- Sr3Ga2P4 (C2/c): r2SCAN rms displacement along one axis at 298 K (Sr) 0.107 Å, rms displacement along one axis at 298 K (Ga) 0.090 Å, rms displacement along one axis at 298 K (P) 0.092 Å
- SrCuCrS<sub>3</sub> (P2<sub>1</sub>/m, monoclinic): r2SCAN rms displacement along one axis at 298 K (Sr) 0.098 Å, rms displacement along one axis at 298 K (Cu) 0.111 Å, rms displacement along one axis at 298 K (Cr) 0.077 Å, rms displacement along one axis at 298 K (S) 0.085 Å
- BaAlH<sub>5</sub> (Pna2<sub>1</sub>, orthorhombic): r2SCAN rms displacement along one axis at 298 K (Ba) 0.108 Å, rms displacement along one axis at 298 K (Al) 0.096 Å, rms displacement along one axis at 298 K (H) 0.169 Å
- Y5Si4 (P21/c): r2SCAN rms displacement along one axis at 298 K (Y) 0.083 Å, rms displacement along one axis at 298 K (Si) 0.087 Å
- ZrTi<sub>2</sub>O<sub>6</sub> (Cm, monoclinic): r2SCAN rms displacement along one axis at 298 K (Zr) 0.078 Å, rms displacement along one axis at 298 K (Ti) 0.065 Å, rms displacement along one axis at 298 K (O) 0.086 Å
- LiZnPSe<sub>4</sub> (I-4, tetragonal): r2SCAN+rVV10 rms displacement along one axis at 298 K (Li) 0.163 Å, rms displacement along one axis at 298 K (Zn) 0.131 Å, rms displacement along one axis at 298 K (P) 0.108 Å, rms displacement along one axis at 298 K (Se) 0.129 Å
- CaAuIn (Pnma, orthorhombic): r2SCAN rms displacement along one axis at 298 K (Ca) 0.111 Å, rms displacement along one axis at 298 K (Au) 0.108 Å, rms displacement along one axis at 298 K (In) 0.104 Å
- coulsellite (Na<sub>3</sub>CaMg<sub>3</sub>AlF<sub>14</sub>): r2SCAN rms displacement along one axis at 298 K (Na) 0.150 Å, rms displacement along one axis at 298 K (Ca) 0.092 Å, rms displacement along one axis at 298 K (Mg) 0.077 Å, rms displacement along one axis at 298 K (Al) 0.074 Å, rms displacement along one axis at 298 K (F) 0.103 Å
- cubic MgO<sub>2</sub>: r2SCAN rms displacement along one axis at 298 K (Mg) 0.068 Å, rms displacement along one axis at 298 K (O) 0.070 Å
- ZnS (P3m1, trigonal): r2SCAN rms displacement along one axis at 298 K (Zn) 0.103 Å, rms displacement along one axis at 298 K (S) 0.090 Å
- MgIr<sub>3</sub>Si<sub>7</sub> (R-3c, rhombohedral): r2SCAN rms displacement along one axis at 298 K (Mg) 0.118 Å, rms displacement along one axis at 298 K (Ir) 0.053 Å, rms displacement along one axis at 298 K (Si) 0.070 Å
- Sr<sub>3</sub>Al<sub>2</sub>N<sub>4</sub> (Pnna, orthorhombic): r2SCAN rms displacement along one axis at 298 K (Sr) 0.090 Å, rms displacement along one axis at 298 K (Al) 0.069 Å, rms displacement along one axis at 298 K (N) 0.087 Å
- Al<sub>2</sub>SbP (P-4m2, tetragonal): r2SCAN+rVV10 rms displacement along one axis at 298 K (Al) 0.095 Å, rms displacement along one axis at 298 K (Sb) 0.090 Å, rms displacement along one axis at 298 K (P) 0.089 Å
- half-Heusler ZrCoSb (F-43m, cubic): r2SCAN rms displacement along one axis at 298 K (Zr) 0.062 Å, rms displacement along one axis at 298 K (Co) 0.064 Å, rms displacement along one axis at 298 K (Sb) 0.061 Å
- AlCr<sub>5</sub>S<sub>8</sub> (F-43m, cubic): r2SCAN rms displacement along one axis at 298 K (Al) 0.080 Å, rms displacement along one axis at 298 K (Cr) 0.078 Å, rms displacement along one axis at 298 K (S) 0.080 Å
- Sn<sub>5</sub>Se<sub>7</sub> (C2/m, monoclinic): r2SCAN+rVV10 rms displacement along one axis at 298 K (Sn) 0.151 Å, rms displacement along one axis at 298 K (Se) 0.138 Å
- Sr<sub>3</sub>SF<sub>3</sub> (R-3, rhombohedral): r2SCAN rms displacement along one axis at 298 K (Sr) 0.093 Å, rms displacement along one axis at 298 K (S) 0.093 Å, rms displacement along one axis at 298 K (F) 0.112 Å
- Tm(OH)<sub>2</sub>Cl (P2<sub>1</sub>/m, monoclinic): r2SCAN+rVV10 rms displacement along one axis at 298 K (Tm) 0.077 Å, rms displacement along one axis at 298 K (O) 0.086 Å, rms displacement along one axis at 298 K (H) 0.158 Å, rms displacement along one axis at 298 K (Cl) 0.102 Å
- Pr<sub>2</sub>O<sub>2</sub>S (P-3m1, trigonal): r2SCAN rms displacement along one axis at 298 K (Pr) 0.066 Å, rms displacement along one axis at 298 K (O) 0.079 Å, rms displacement along one axis at 298 K (S) 0.079 Å
- RbDy(SO4)2 (Pnna): r2SCAN rms displacement along one axis at 298 K (Rb) 0.134 Å, rms displacement along one axis at 298 K (Dy) 0.086 Å, rms displacement along one axis at 298 K (S) 0.084 Å, rms displacement along one axis at 298 K (O) 0.105 Å
- LaHfTaO<sub>6</sub> (P-31c, trigonal): r2SCAN rms displacement along one axis at 298 K (La) 0.086 Å, rms displacement along one axis at 298 K (Hf) 0.072 Å, rms displacement along one axis at 298 K (Ta) 0.069 Å, rms displacement along one axis at 298 K (O) 0.088 Å
- ZnAl<sub>2</sub>GeN<sub>4</sub> (I-42m, tetragonal): r2SCAN rms displacement along one axis at 298 K (Zn) 0.066 Å, rms displacement along one axis at 298 K (Al) 0.057 Å, rms displacement along one axis at 298 K (Ge) 0.053 Å, rms displacement along one axis at 298 K (N) 0.061 Å
- GaSiS3 (P-31m): r2SCAN+rVV10 rms displacement along one axis at 298 K (Ga) 0.118 Å, rms displacement along one axis at 298 K (Si) 0.097 Å, rms displacement along one axis at 298 K (S) 0.103 Å
- Tl<sub>3</sub>Ga<sub>9</sub>O<sub>2</sub>S<sub>13</sub> (P-6, hexagonal): r2SCAN rms displacement along one axis at 298 K (Tl) 0.246 Å, rms displacement along one axis at 298 K (Ga) 0.103 Å, rms displacement along one axis at 298 K (O) 0.110 Å, rms displacement along one axis at 298 K (S) 0.130 Å
- LuCuO3 (Pnma): r2SCAN rms displacement along one axis at 298 K (Lu) 0.066 Å, rms displacement along one axis at 298 K (Cu) 0.066 Å, rms displacement along one axis at 298 K (O) 0.075 Å
- double perovskite Sr<sub>2</sub>CoNbO<sub>6</sub> (Fm-3m, cubic): r2SCAN+U rms displacement along one axis at 298 K (Sr) 0.078 Å, rms displacement along one axis at 298 K (Co) 0.047 Å, rms displacement along one axis at 298 K (Nb) 0.051 Å, rms displacement along one axis at 298 K (O) 0.083 Å
- MgRuO<sub>4</sub> (P2/c, monoclinic): r2SCAN rms displacement along one axis at 298 K (Mg) 0.076 Å, rms displacement along one axis at 298 K (Ru) 0.058 Å, rms displacement along one axis at 298 K (O) 0.078 Å
- Na<sub>3</sub>Ca<sub>2</sub>TaO<sub>6</sub> (Fddd, orthorhombic): r2SCAN rms displacement along one axis at 298 K (Na) 0.107 Å, rms displacement along one axis at 298 K (Ca) 0.073 Å, rms displacement along one axis at 298 K (Ta) 0.059 Å, rms displacement along one axis at 298 K (O) 0.077 Å
- pyrite-type CdO<sub>2</sub>: r2SCAN rms displacement along one axis at 298 K (Cd) 0.088 Å, rms displacement along one axis at 298 K (O) 0.093 Å
- Ni-diopside (CaNiSi<sub>2</sub>O<sub>6</sub>): r2SCAN+U rms displacement along one axis at 298 K (Ca) 0.084 Å, rms displacement along one axis at 298 K (Ni) 0.066 Å, rms displacement along one axis at 298 K (Si) 0.061 Å, rms displacement along one axis at 298 K (O) 0.078 Å
- W<sub>2</sub>Te<sub>3</sub>Se (Pm, monoclinic): r2SCAN+rVV10 rms displacement along one axis at 298 K (W) 0.076 Å, rms displacement along one axis at 298 K (Te) 0.085 Å, rms displacement along one axis at 298 K (Se) 0.086 Å
- Ca<sub>2</sub>SnIrO<sub>6</sub> (P2<sub>1</sub>/c, monoclinic): r2SCAN rms displacement along one axis at 298 K (Ca) 0.080 Å, rms displacement along one axis at 298 K (Sn) 0.056 Å, rms displacement along one axis at 298 K (Ir) 0.051 Å, rms displacement along one axis at 298 K (O) 0.081 Å